{"formula": "cubic Bi₄Ca₁₂PN₃", "sg": "Im3̄m", "xc": "r2SCAN+rVV10 and r2SCAN", "strongest infrared line [cm-1]": 261, "strongest infrared line's intensity [km/mol]": 9686, "total infrared intensity [km/mol]": 19483, "highest polar longitudinal frequency [cm-1]": 491}
{"formula": "monoclinic ThCu₂Ba₂S₅", "sg": "C2/m", "xc": "DFT-r2SCAN", "strongest infrared line [cm-1]": 189, "strongest infrared line's intensity [km/mol]": 793, "total infrared intensity [km/mol]": 3166, "highest polar longitudinal frequency [cm-1]": 337}
{"formula": "triclinic barium tetraphosphate", "sg": "P1̄", "xc": "DFT-r2SCAN", "strongest infrared line [cm-1]": 1077, "strongest infrared line's intensity [km/mol]": 1966, "total infrared intensity [km/mol]": 13081, "highest polar longitudinal frequency [cm-1]": 1265}
{"formula": "Cu3B7O13Br", "sg": "F-43c", "xc": "r2SCAN and HSE06", "strongest infrared line [cm-1]": 979, "strongest infrared line's intensity [km/mol]": 7795, "total infrared intensity [km/mol]": 21851, "highest polar longitudinal frequency [cm-1]": 1275}
{"formula": "triclinic K₂Mn(SeO₄)₂·2H₂O", "sg": "P1̄", "xc": "r2SCAN+U and HSE06", "strongest infrared line [cm-1]": 3554, "strongest infrared line's intensity [km/mol]": 2209, "total infrared intensity [km/mol]": 10702, "highest polar longitudinal frequency [cm-1]": 3579}
{"formula": "orthorhombic CsFeHPO₄F₂", "sg": "C222₁", "xc": "r2SCAN+U and HSE06", "strongest infrared line [cm-1]": 3085, "strongest infrared line's intensity [km/mol]": 2037, "total infrared intensity [km/mol]": 8706, "highest polar longitudinal frequency [cm-1]": 3133}
{"formula": "triclinic V₄SrO₁₀", "sg": "P1̄", "xc": "r2SCAN+U and HSE06", "strongest infrared line [cm-1]": 513, "strongest infrared line's intensity [km/mol]": 2658, "total infrared intensity [km/mol]": 15472, "highest polar longitudinal frequency [cm-1]": 1036}
{"formula": "tetragonal Mg₅TeSe₄", "sg": "I4̄m2", "xc": "r2SCAN+rVV10 and r2SCAN", "strongest infrared line [cm-1]": 273, "strongest infrared line's intensity [km/mol]": 1308, "total infrared intensity [km/mol]": 2792, "highest polar longitudinal frequency [cm-1]": 334}
{"formula": "monoclinic GaInTe₃", "sg": "Cc", "xc": "r2SCAN+rVV10 and r2SCAN", "strongest infrared line [cm-1]": 171, "strongest infrared line's intensity [km/mol]": 138, "total infrared intensity [km/mol]": 740, "highest polar longitudinal frequency [cm-1]": 228}
{"formula": "triclinic Hf₃Sc₄O₁₂", "sg": "P1̄", "xc": "DFT-r2SCAN", "strongest infrared line [cm-1]": 373, "strongest infrared line's intensity [km/mol]": 2568, "total infrared intensity [km/mol]": 20550, "highest polar longitudinal frequency [cm-1]": 764}
{"formula": "Rb2Ti4O9", "sg": "C2/m", "xc": "DFT-r2SCAN", "strongest infrared line [cm-1]": 415, "strongest infrared line's intensity [km/mol]": 4449, "total infrared intensity [km/mol]": 18903, "highest polar longitudinal frequency [cm-1]": 941}
{"formula": "rhombohedral BiLuBa₂O₆", "sg": "R3̄", "xc": "DFT-r2SCAN", "strongest infrared line [cm-1]": 555, "strongest infrared line's intensity [km/mol]": 2129, "total infrared intensity [km/mol]": 8192, "highest polar longitudinal frequency [cm-1]": 647}